Computed values

We ran r2SCAN meta-GGA on GaPOS3 [P1] and found that its per-atom electron population of the occupied O(2p) states is 4.9, its band center ε_2p − E_VBM of occupied O states is -4.25 eV, its per-atom electron population of the occupied S(3p) states is 4.4 and its band center ε_3p − E_VBM of occupied S states is -2.18 eV.
When Sc8Se3S4 [C2/m] is calculated with r2SCAN meta-GGA, the cell volume per atom is 19.7 Å³ per atom.
When Na3NdB2O6 (P21/c) is measured, the density is 3.7 g/cm³ (monoclinic, single crystal). We ran r2SCAN meta-GGA on Na3NdB2O6 [P2_1/c] and found that its shear elastic modulus is 30.8 GPa, its elastic modulus (E) is 80.2 GPa, its Poisson ratio is 0.30, its mass density is 3.74 g cm⁻³, its bulk modulus (K) is 66.2 GPa and its universal anisotropy factor AU is 0.98.
We ran r2SCAN + spin-orbit coupling on p-type carriers in AlAuSe2 [P4_2/m] and found that its Seebeck coefficient S at T = 900 K and doping concentration 1e+18 cm⁻³ is 681 μV K⁻¹, its Seebeck coefficient S at T = 900 K and doping concentration 1e+19 cm⁻³ is 483 μV K⁻¹, its Seebeck coefficient S at T = 900 K and doping concentration 1e+20 cm⁻³ is 288 μV K⁻¹ and its Seebeck coefficient S at T = 900 K and doping concentration 1e+21 cm⁻³ is 118 μV K⁻¹.
When B4C [Cm] is calculated with AM05 (remark: in the model cell's axes, which needn't be the real crystal's), the elastic stiffness c11 is 499 GPa, the elastic stiffness c12 is 107 GPa, the elastic stiffness c13 is 97.8 GPa, the elastic stiffness c33 is 559 GPa, the elastic stiffness c44 is 199 GPa and the elastic stiffness c66 is 185 GPa.
We ran DFT (PBEsol) on LuLaGeN2O2 [P3m1] and found that its cell volume per atom is 16.2 Å³ per atom.
Measurements on BeI2 (phase not stated) find a formation enthalpy of -192.5 kJ/mol (298.15 K). We ran r2SCAN meta-GGA on BeI2 [Fdd2] and found that its ΔEf is -0.66 eV per atom.
We ran r2SCAN+U on Ba2MnTaO6 [C2/c] and found that its average partial charge on barium by Bader partitioning is 1.59 e, its average partial charge on manganese by Bader partitioning is 1.85 e, its average partial charge on tantalum by Bader partitioning is 2.94 e and its average partial charge on oxygen by Bader partitioning is -1.33 e.
When TiNiAsO6 [P-31c] is calculated with r2SCAN+U, the per-atom electron population of the occupied Ni(3d) states is 8.1, the band center ε_3d − E_VBM of occupied Ni states is -2.74 eV, the per-atom electron population of the occupied Ti(3d) states is 1.8, the band center ε_3d − E_VBM of occupied Ti states is -3.39 eV, the per-atom electron population of the occupied As(4s) states is 0.6 and the band center ε_4s − E_VBM of occupied As states is -9.45 eV.
When Al2Ni3Ca [P6/mmm] is calculated with r2SCAN meta-GGA (remark: metallic, and in good metals electrons carry most of the heat), the ratio of bulk to shear moduli (K/G) is 1.62, the speed of longitudinal sound waves is 6.48 km/s, the shear sound velocity is 3.77 km/s, the Debye velocity is 4.19 km/s, the characteristic Debye temperature Θ is 507 K and the minimal lattice thermal conductivity (k_min) is 1.3 W/(m K).
When SnSrN2 [I-42d] is calculated with mBEEF, the electron band mass is 0.28 mₑ.
We ran r2SCAN meta-GGA on TaAl3 [Pmmn] and found that its solar absorptivity of the opaque material is 46 %, its daylight transmittance of a 10 nm film is 14 %, its width of the energy range where the principal components of Re ε differ in sign is 0.00 eV and its average imaginary part of the interband relative permittivity (800–2500 nm) is 22.
When AlRh5Sc4 [P4/mmm] is calculated with r2SCAN meta-GGA, the shear elastic modulus is 70.6 GPa, the elastic modulus (E) is 185 GPa, the Poisson ratio is 0.31, the mass density is 7.55 g cm⁻³, the bulk modulus (K) is 161 GPa and the universal anisotropy factor AU is 0.06.
When a (110)-oriented surface of NaCl-type cesium hydride (top layer a half-occupied layer of CsH, then CsH) is calculated with r2SCAN+rVV10, the out-of-plane displacement of outer cesium atoms (positive away from the slab centre) is -0.07 angstrom and the out-of-plane displacement of outer hydrogen atoms (positive away from the slab centre) is -0.16 angstrom.
We ran r2SCAN meta-GGA on AlTaAu2 [P4mm] and found that its ΔEf is -0.26 eV per atom.
When C13H11NNiO6 [P-1] is calculated with r2SCAN+rVV10, the net magnetic moment μ is 0.00 μB per atom.